Simulation summary

* LiGeTaO5 in C2/c, #15: r2SCAN density 5.64 g/cm³